{"formula": "orthorhombic K1 Pt1 Sn2", "sg": "#63", "xc": "r2SCAN meta-GGA", "cell volume [Å³]": 431.7, "number of atoms in the cell": 16, "volume per atom [Å³]": 26.98}
{"formula": "rhombohedral Al2 Cl8 Na1 Tl1", "sg": "#148", "xc": "r2SCAN+rVV10", "cell volume (hexagonal axes) [Å³]": 931.7, "number of formula units Z": 3, "volume per atom [Å³]": 25.88}
{"formula": "CdTi(BO3)2", "sg": "P-31c", "xc": "r2SCAN+rVV10", "cell volume [Å³]": 201.4, "number of atoms in the cell": 20}
{"formula": "Ge2TeSe4S2", "sg": "C2", "xc": "rVV10", "cell volume (Z = 2) [Å³]": 442.6, "volume per atom [Å³]": 24.59}